compound; space group; method; result
Cd2Hg3Te5; R3m; LDA; "unit-cell volume (hexagonal axes) 1021 Å³; number of formula units Z 3; volume per atom 34.03 Å³"
W3O4F10; P1; r2SCAN+D4; "unit-cell volume 246.7 Å³; number of atoms in the cell 17"